{"formula": "F8FeSb2", "sg": "P-1", "xc": "r²SCAN+U+rVV10", "elastic constant (C45) [GPa]": -0.4, "elastic constant (C46) [GPa]": 6.9, "elastic constant (C56) [GPa]": 8.4}
{"formula": "K4P3", "sg": "Cmcm", "xc": "r²SCAN+rVV10", "interband ε2 (3 eV)": 4.9, "interband ε2 (5 eV)": 4.7}
{"formula": "Li3SbSeS3", "sg": "Cm", "xc": "DFT (r2SCAN)", "volume [Å³/atom]": 22.6}
{"formula": "P2Se", "sg": "P2_1/m", "case": "temperature: 300 K", "xc": "r²SCAN+rVV10", "frequency below which heat is carried in 100 nm grains (50%) [cm-1]": 96, "frequency below which heat is carried in 100 nm grains (90%) [cm-1]": 216}
{"formula": "4H-SiC(0001) covered by Ti3SiC2", "xc": "DFT (r2SCAN)", "interface energy [J/m²]": 0.82}
{"formula": "Ni3Se2(10-11) contact to hexagonal BN(0001)", "xc": "r²SCAN+rVV10 with HSE06 band edges", "remark": "this method failed a lab check: a barrier's change between two metals on one substrate", "electron barrier [eV]": 3.21, "hole barrier [eV]": 2.31}
{"formula": "SrGa2Ge2O8", "sg": "P21/c", "case": "Sr vacancy", "xc": "r²SCAN with HSE06 band edges", "remark": "further charges may be stable", "zero phonon line (electron capture at charge -1) [eV]": 2.85, "relaxation energy (electron capture at charge -1) [eV]": 1.19, "mean phonon energy (electron capture at charge -1) [meV]": 62, "lower bound on the Huang Rhys factor (electron capture at charge -1)": 19.3, "classical barrier to nonradiative capture (electron capture at charge -1) [eV]": 0.58, "emission peak if radiative (electron capture at charge -1) [eV]": 1.66}
{"formula": "InAl3N2As2", "sg": "P3m1", "xc": "DFT (LDA)", "formation energy [eV/atom]": -0.49}
{"formula": "AgC2K", "sg": "P4/mmm", "xc": "DFT (PBEsol)", "lowest optical phonon at the zone centre (negative if imaginary) [cm⁻¹]": 63.47}
{"formula": "BaCa2Pd2", "sg": "C2/m", "xc": "DFT (r2SCAN)", "permittivity at 633 nm (ε1)": -3.9, "permittivity at 633 nm (ε2)": 9.8}
{"formula": "CaSe2Sr", "sg": "P4/nmm", "case": "Li_Sr defect", "xc": "r²SCAN+rVV10 with HSE06 band edges", "remark": "further charges may be stable", "emission width at 300 K (electron capture at charge 0) [eV]": 0.34}
{"formula": "chalcostibite CuSbS2", "sg": "Pnma", "case": "Sb on S's site, site 4c at 0.12 0.25 0.32", "xc": "r²SCAN+rVV10 with HSE06 band edges", "remark": "further charges may be stable", "unpaired electrons (charge 0)": 1, "unpaired electrons (charge -1)": 0.00}
{"formula": "BiS2Sc5Se3Si", "sg": "Cm", "xc": "DFT (r2SCAN)", "formation energy [eV/atom]": -1.48}
{"formula": "Br3Cu3P4S3", "sg": "Pnma", "case": "Cl_Br defect, 8d (0.2, 0.05, 0.84), μi fixed by the compound's decomposition products", "xc": "r²SCAN with HSE06 band edges", "formation energy with Fermi level at valence band top (charge 0) [eV]": 0.26}
{"formula": "rutile GeO2", "xc": "DFT (r2SCAN)", "rms displacement along one axis at 0 K (Ge) [Å]": 0.031, "rms displacement along one axis at 0 K (O) [Å]": 0.048}
{"formula": "Lu6Se5", "sg": "C2/m", "xc": "DFT (PBEsol)", "elastic Debye temperature [K]": 230.4}
{"formula": "CaMg2As2", "sg": "P-3m1", "xc": "DFT (r2SCAN)", "electron Frohlich coupling": 0.912, "electron polaron binding [meV]": 30, "electron polaron mass [m_e]": 0.50, "hole Frohlich coupling": 0.784, "hole polaron binding [meV]": 26, "hole polaron mass [m_e]": 0.40}
{"formula": "O3PbTi", "sg": "P2_1/c", "xc": "r²SCAN shifted to the HSE06 gap", "refractive index at long wavelengths": 2.28, "electronic permittivity": 5.21, "refractive index at 589 nm": 2.40, "birefringence at long wavelengths": 0.063, "birefringence at 589 nm": 0.081, "Abbe number": 14, "measured": "O3PbTi (P4mm): electronic permittivity = 7 (300 K); O3PbTi (tetragonal, P4mm): refractive index = 2.75 (at 589 nm)"}
{"formula": "HfN2Ti", "sg": "P6_3/mmc", "xc": "DFT (r2SCAN)", "field gradient Vzz (Hf) [×10²¹ V/m²]": 0.12, "field gradient's asymmetry (Hf)": 0.00, "quadrupole coupling size (Hf) [MHz]": 9.45, "highest NQR line (Hf) [MHz]": 2.03, "field gradient Vzz (Ti) [×10²¹ V/m²]": 0.57, "field gradient's asymmetry (Ti)": 0.00}
{"formula": "La2Ni3 on SiGe(001)", "xc": "DFT (r2SCAN)", "interface energy [J/m²]": -1.26}
{"formula": "CdHgMg2Se4", "sg": "I-42m", "xc": "r²SCAN+rVV10", "field gradient Vzz (Se) [×10²¹ V/m²]": 10.6, "field gradient's asymmetry (Se)": 0.82}
{"formula": "MgPdGa2", "sg": "Cmcm", "xc": "DFT (r2SCAN)", "quadrupole coupling size (Pd) [MHz]": 50.1, "highest NQR line (Pd) [MHz]": 15.0, "field gradient Vzz (Ga) [×10²¹ V/m²]": 3.31, "field gradient's asymmetry (Ga)": 0.42, "quadrupole coupling size (Ga) [MHz]": 13.7, "highest NQR line (Ga) [MHz]": 7.05}
{"formula": "Ca2N2Ni", "sg": "I4/mmm", "xc": "DFT (r2SCAN)", "field gradient Vzz (Ca) [×10²¹ V/m²]": 2.97, "field gradient's asymmetry (Ca)": 0.02, "quadrupole coupling size (Ca) [MHz]": 2.93, "highest NQR line (Ca) [MHz]": 0.628, "field gradient Vzz (Ni) [×10²¹ V/m²]": -2.56, "field gradient's asymmetry (Ni)": 0.01}
{"formula": "Be3HgS2Se2", "sg": "Pmm2", "case": "-0.8% equibiaxial strain in (001)", "xc": "evGW0@r²SCAN", "computed smallest direct gap [eV]": 2.792}